crystal  space group  system  method  result
In7AlP6As2  R3m, #160  neutral Va_{P} (site 6 of 6), 48-atom supercell, referenced to the pure elements  PET-OMat-S (machine-learned potential)  ΔEf 2.09 eV
Au3SnP7  P21/m  -  HSE06 hybrid DFT  calculated direct gap Eg^dir 0.77 eV; calculated band gap including spin-orbit coupling 0.47 eV; calculated smallest direct gap including spin–orbit coupling (SOC) 0.78 eV
cubic MgO2  -  -  r2SCAN meta-GGA  lowest optical-branch frequency at the BZ center (negative for an imaginary mode) 227.3 cm⁻¹
La4Si2O7S3  I4_1/amd, #141  H_{i}  r²SCAN with HSE06 band edges  charge-state transition level (+/-) referenced to the VBM 2.51 eV; charge-state transition level (+/-) under the CBM 1.24 eV
Pt3TeSe3  R3m, #160  -  vdW-DF3-opt2  ΔEf -0.34 eV/atom
NiCu3  I4/mmm, #139  -  r2SCAN meta-GGA  elastic stiffness C11 227 GPa; elastic stiffness C12 147 GPa; elastic stiffness C13 164 GPa; elastic stiffness C33 216 GPa; elastic stiffness C44 108 GPa; elastic stiffness C66 91.5 GPa
MoCrRhIr  Pmmm, #47  -  r2SCAN meta-GGA  elastic stiffness C44 198 GPa; elastic stiffness C55 179 GPa; elastic stiffness C66 164 GPa
LiPbI3  P2_1/m, #11  -  r²SCAN+rVV10  6s orbital population per Pb atom (occupied states) 2.0; occupied Pb 6s band centre relative to the VBM -6.80 eV; 6p orbital population per Pb atom (occupied states) 1.6; 5p orbital population per I atom (occupied states) 5.4; occupied I 5p band centre relative to the VBM -1.45 eV